DFT results

At the r²SCAN level, tetragonal LaPtRhSn2 in P4/nmm shows a density of states at the Fermi level with spin-orbit coupling of 0.45 per eV per atom.
At the r²SCAN level, monoclinic Au4BaIn in C2/m shows a density of states at the Fermi level with spin-orbit coupling of 0.32 per eV per atom.
According to r²SCAN, monoclinic Au6Cu2Mg in C2/m has a density of states at the Fermi level with spin-orbit coupling of 0.26 per eV per atom.
At the r²SCAN level, Hf2IrGa in P21/m shows a density of states at the Fermi level with spin-orbit coupling of 0.35 per eV per atom.
At the r²SCAN level, orthorhombic SnTi4Zn in Pmmn shows a density of states at the Fermi level with spin-orbit coupling of 0.39 per eV per atom.
At the r²SCAN level, trigonal ordered Sr0.5Ca0.5AuAs in P-3m1 shows a density of states at the Fermi level with spin-orbit coupling of 0.03 per eV per atom.
At the r²SCAN level, Mn2VTe4 in C2/m shows a density of states at the Fermi level with spin-orbit coupling of 0.40 per eV per atom.
At the r²SCAN level, BaNi5Sb2 in Immm shows a density of states at the Fermi level with spin-orbit coupling of 0.88 per eV per atom.